Within DFT (r2SCAN), orthorhombic Ni5Rh6Ga in Immm is found to have an average atomic basin volume of nickel from Bader analysis of 10.5 Å^3, an average atomic basin volume of rhodium from Bader analysis of 14.7 Å^3 and an average atomic basin volume of gallium from Bader analysis of 10.8 Å^3.
Within DFT-PBEsol, MgZnS2 in P3m1 (at 8 GPa) is found to have a lowest zone-centre optic mode frequency (negative when imaginary) of 55.24 cm^-1, an average κL at 300 K of 9.366 W/mK, a lattice thermal conductivity κ⊥ (normal to c) at 300 K of 10.27 W/mK, a c-axis lattice thermal conductivity at 300 K of 7.563 W/mK and a κl,avg (300 K, no isotope scattering) of 9.698 W/mK.
monoclinic InWO4F in C2/m was studied in hybrid DFT (HSE06), where its calculated VBM–CBM gap equals 6.12 eV.
Within DFT (r2SCAN), LaAg2Al4Si in P4/nmm is found to have a worst-axis ρ0λ of 41.7 ×10⁻¹⁶ Ω m².
Within hybrid DFT (HSE06), PbMnCl5 in C2/c is found to have a largest absolute integrated magnetization in any Mn atomic sphere of 3.70 Bohr magnetons.
triclinic Sr7Ir4O19 in P-1 was studied in DFT (r2SCAN), where its minimum Ir–O interatomic distance equals 1.86 angstrom and its minimum Sr–O interatomic distance equals 2.45 angstrom.
Within DFT (r2SCAN), tetragonal PdAuZn in I4mm (remark: metallic, and in good metals electrons carry most of the heat) is found to have a κe (Wiedemann–Franz, 300 K) of 120 W/mK, a Pugh's ratio B/G of 5.48, a speed of sound (longitudinal) of 3.77 km s⁻¹, a transverse sound velocity of 1.44 km s⁻¹, a mean acoustic wave velocity of 1.64 km s⁻¹, a Debye temperature of 197 K and a minimum lattice thermal conductivity κ_min of 0.60 W/mK.
LiCuGa2Se4 in I-42m was studied in r2SCAN shifted to the HSE06 gap, where its calculated E_onset − Eg equals 0.06 eV, its direct absorption edge (α = 10 μm⁻¹) equals 2.64 eV, its direct optical absorption coefficient α at λ = 589 nm equals 4.3 per μm and its η_max of an ideal 0.5 μm thick solar cell (direct transitions only) equals 27.6 %.